Simulation summary

1. La₂PI₂ (space group P3̄m1, #164): r²SCAN+rVV10 interband ε2 (0.5 eV) 0.05, interband ε2 (0.75 eV) 0.87, interband ε2 (1 eV) 1.1, interband ε2 (1.25 eV) 0.69, interband ε2 (1.5 eV) 1.2, interband ε2 (2 eV) 2.5
2. CuNi₂Ti₃(PO₄)₆ (space group P1, #1): r²SCAN+U elastic constant (C44) 56.4 GPa, elastic constant (C55) 57.4 GPa, elastic constant (C66) 61.7 GPa, elastic constant (C14) 5.1 GPa, elastic constant (C15) -11.0 GPa, elastic constant (C16) -1.9 GPa
3. BiGeSbO₆ (space group P3̄1c, #163): DFT-r2SCAN field gradient Vzz (O) -9.57 ×10²¹ V/m², field gradient's asymmetry (O) 0.35, quadrupole coupling size (O) 5.92 MHz, highest NQR line (O) 1.74 MHz
4. potassium astatide (KAt) (space group F4̄3m, #216): DFT-PBEsol volume 65.6 Å³/atom
5. 3R-copper indium oxide, ε_[112̄0] = +1.5%, uniaxial: MACE-MPA-0 (machine-learned potential) lowest optical phonon at the zone centre (negative if imaginary) 112.5 cm⁻¹
6. Mg₂GaSn (space group P4/mmm, #123), Sn-119 Mossbauer data: DFT-r2SCAN isomer shift against CaSnO3 or SnO2 (Sn) 2.22 mm/s, quadrupole splitting (Sn) 0.79 mm/s, field gradient Vzz (Sn) -9.53 ×10²¹ V/m², field gradient's asymmetry (Sn) 0.00
7. Rb₂AgBiF₆ (space group Fm3̄m, #225): DD-r²SCANH onset of strong absorption (10 per μm) 6.866 eV, reflectance at 589 nm 4.140 %, refractive index at 589 nm 1.511, extinction coefficient at 589 nm 0.000, refractive index at 193 nm 1.780, extinction coefficient at 193 nm 0.000
8. GaAlNP (space group P3m1), at 3 GPa: DFT (LDA) volume 14.8 Å³/atom